DFT results

## MnFePtNi (Pmmm)
DFT-PBEsol results
remark: not the ground state
unit cell volume: 48.32 Å³
number of atoms in the cell: 4